Computed values

AlTe (space group Fmm2)
functional: r2SCAN+rVV10 shifted to the HSE06 gap
long-wavelength index of refraction: 2.72
clamped-ion dielectric permittivity ε(∞): 7.42
index of refraction at 589 nm: 3.01
birefringence Δn at long wavelengths: 0.189
refractive-index anisotropy at 589 nm: 0.219
optical absorption edge at 1 μm⁻¹ (direct transitions only): 2.74 eV

triclinic Cu2PuCl8 (space group P-1)
functional: r2SCAN+rVV10 shifted to the HSE06 gap
long-wavelength index of refraction: 2.05
clamped-ion dielectric permittivity ε(∞): 4.19
index of refraction at 589 nm: 2.24
birefringence Δn at long wavelengths: 0.326
refractive-index anisotropy at 589 nm: 0.490
optical absorption edge at 1 μm⁻¹ (direct transitions only): 2.31 eV

monoclinic SrCe(PO4)2 (space group C2/m)
functional: r2SCAN shifted to the HSE06 gap
long-wavelength index of refraction: 1.79
clamped-ion dielectric permittivity ε(∞): 3.20
index of refraction at 589 nm: 1.86
birefringence Δn at long wavelengths: 0.066
refractive-index anisotropy at 589 nm: 0.070
reciprocal dispersive power: 13

monoclinic C12H10Cl2HgN4O2 (space group P2/c)
functional: r2SCAN+rVV10 shifted to the HSE06 gap
long-wavelength index of refraction: 1.84
clamped-ion dielectric permittivity ε(∞): 3.38
index of refraction at 589 nm: 1.89
birefringence Δn at long wavelengths: 0.349
refractive-index anisotropy at 589 nm: 0.406
reciprocal dispersive power: 19

monoclinic TlPb2BrCl4 (space group C2/m)
functional: r2SCAN shifted to the HSE06 gap + spin-orbit coupling
long-wavelength index of refraction: 2.25
clamped-ion dielectric permittivity ε(∞): 5.05
index of refraction at 589 nm: 2.37
birefringence Δn at long wavelengths: 0.102
refractive-index anisotropy at 589 nm: 0.139
reciprocal dispersive power: 13

Ag3CuS2 (space group I41/amd)
functional: r2SCAN shifted to the HSE06 gap
long-wavelength index of refraction: 3.01
clamped-ion dielectric permittivity ε(∞): 9.07
index of refraction at 589 nm: 3.53
birefringence Δn at long wavelengths: 0.016
refractive-index anisotropy at 589 nm: 0.003
optical absorption edge at 1 μm⁻¹ (direct transitions only): 1.55 eV

rhombohedral Fe3CrSb2(PO4)6 (space group R3)
functional: r2SCAN+U shifted to the HSE06 gap
long-wavelength index of refraction: 1.81
clamped-ion dielectric permittivity ε(∞): 3.28
index of refraction at 589 nm: 1.86
birefringence Δn at long wavelengths: 0.048
refractive-index anisotropy at 589 nm: 0.050
reciprocal dispersive power: 23

trigonal Cs3Rb3Bi2 (space group P3m1)
functional: r2SCAN+rVV10 shifted to the HSE06 gap
long-wavelength index of refraction: 2.77
clamped-ion dielectric permittivity ε(∞): 7.65
index of refraction at 589 nm: 2.42
birefringence Δn at long wavelengths: 0.154
refractive-index anisotropy at 589 nm: 0.202
optical absorption edge at 1 μm⁻¹ (direct transitions only): 0.68 eV

BaGa2As2 (space group P21/c)
functional: r2SCAN+rVV10 shifted to the HSE06 gap
long-wavelength index of refraction: 3.40
clamped-ion dielectric permittivity ε(∞): 11.6
index of refraction at 589 nm: 4.54
birefringence Δn at long wavelengths: 0.225
refractive-index anisotropy at 589 nm: 0.710
optical absorption edge at 1 μm⁻¹ (direct transitions only): 1.96 eV

monoclinic C7H8O5 (space group C2/c)
functional: r2SCAN+rVV10 shifted to the HSE06 gap
long-wavelength index of refraction: 1.62
clamped-ion dielectric permittivity ε(∞): 2.62
index of refraction at 589 nm: 1.63
birefringence Δn at long wavelengths: 0.149
refractive-index anisotropy at 589 nm: 0.157
reciprocal dispersive power: 55

Ba3BiRu2O9 (space group C2/c)
functional: r2SCAN shifted to the HSE06 gap
long-wavelength index of refraction: 2.54
clamped-ion dielectric permittivity ε(∞): 6.48
index of refraction at 589 nm: 2.59
birefringence Δn at long wavelengths: 0.290
refractive-index anisotropy at 589 nm: 0.554
optical absorption edge at 1 μm⁻¹ (direct transitions only): 1.81 eV

orthorhombic thallous borohydride (TlBH4) (space group Imm2)
functional: r2SCAN shifted to the HSE06 gap + spin-orbit coupling
long-wavelength index of refraction: 1.94
clamped-ion dielectric permittivity ε(∞): 3.77
index of refraction at 589 nm: 2.01
birefringence Δn at long wavelengths: 0.042
refractive-index anisotropy at 589 nm: 0.049
reciprocal dispersive power: 20